Calculated properties

formula, space group, method, result
Ba2SrC6F5, No. 156, DFT (r2SCAN), unit-cell volume 185.5 Å³; number of atoms in the cell 14
TaNiP, No. 189, DFT (r2SCAN), unit-cell volume (Z = 3) 115.6 Å³